Calculated properties

[DFT (r2SCAN)] bismuth cobalt gallium sulfide BiCo2GaS6 (space group P2_1/m): elastic constant (C44) = 41.6 GPa, elastic constant (C55) = 22.9 GPa, elastic constant (C66) = 39.5 GPa, elastic constant (C15) = -0.4 GPa, elastic constant (C25) = -2.8 GPa, elastic constant (C35) = -14.3 GPa
[DFT (r2SCAN)] intermetallic Zr5NiRu4 (space group P4/mmm): states at the Fermi level = 0.31 per eV per atom
[HSE06+SOC] barium yttrium silver sulfide Ba2YAg5S6 (space group C2/m), electrons as charge carriers: highest power factor over relaxation time (300 K) = 3.9 ×10¹⁰ W/(m K² s), highest power factor over relaxation time (600 K) = 11 ×10¹⁰ W/(m K² s), highest power factor over relaxation time (900 K) = 18 ×10¹⁰ W/(m K² s)
[DFT (r2SCAN)] half-Heusler BiLiMg: calculated least direct gap = 1.07 eV [experiment: band gap 0.4 eV (antifluorite type)]
[DFT (r2SCAN)] Ca2PdInO6 (space group P21/c) (remark: metallic, and in good metals electrons carry most of the heat): bulk over shear modulus = 2.50, longitudinal sound speed = 6.60 km/s, transverse sound speed = 3.37 km/s, mean sound speed = 3.78 km/s, Debye temperature = 489 K, minimum lattice thermal conductivity = 1.4 W/(m K)
[HSE06+SOC] InP/Hg0.25Cd0.1875Mg0.5625S0.75Te0.25 on InP(110) (remark: this method failed a lab check: barrier for electrons): electron barrier from the first layer into the second = -0.0173 eV
[r2SCAN+SOC] Ba3P4 (space group Fdd2) (remark: The undoped crystal's own electrons and holes change the coefficient by 10 μV/K or more up to 10¹⁸ per cm³ at 600 K and up to 10¹⁹ at 900 K, and the second set's often at heavier doping and lower temperature too. Those values, of which some even have their sign reversed, hang on the gap, and on giving electrons and holes the same relaxation time. r2SCAN usually makes a gap too narrow. HSE06 gives these bands a gap of 1.09 eV): undoped Seebeck coefficient (600 K) = -163 μV/K, undoped Seebeck coefficient (900 K) = -200 μV/K
[optB86b-vdW] Be2Cd2S3Se (space group Amm2), P = 5 GPa: calculated smallest direct gap = 1.572 eV
[r2SCAN+rVV10] ScMg3TiSb4 (space group P21/m): energy of formation = -0.59 eV per atom
[r2SCAN+rVV10 with HSE06 band edges] yellow TlI (010) on cubic ZnS (110): valence offset (film less substrate) = 0.52 eV
[r2SCAN+rVV10] rubidium gadolinium selenide RbGdSe2 (space group R-3m), (10-14) face, Se termination above RbGd, from the bulk band edges: surface ionization energy = 4.78 eV
[DFT (r2SCAN)] Hf4GaSnC2 (space group P-6m2): electrons per atom (filled shells, Sn 5s) = 1.4, band centre from the Fermi level (filled shells, Sn 5s) = -7.89 eV, electrons per atom (filled shells, Sn 5p) = 2.7, band centre from the Fermi level (filled shells, Sn 5p) = -3.43 eV, electrons per atom (filled shells, C 2p) = 3.3, band centre from the Fermi level (filled shells, C 2p) = -3.76 eV